ThCr2Si2-type BaRh2As2 (I4/mmm) by r²SCAN → highest phonon energy ħω_max 32 meV
CaBe₁₃ (Fm3̄c) by r²SCAN → highest phonon energy ħω_max 89 meV
YCo₂B₂ (I4/mmm) by r²SCAN → highest phonon energy ħω_max 79 meV
ordered Ga₀.₅Al₀.₅Sb (P4̄m2), conduction electrons by PBEsol on HSE06 bands + SOC → highest phonon energy ħω_max 41 meV